Computed values

1. Be2OsB2 [Imm2]: PBE cell volume 84.20 Å³, number of atoms in the cell 10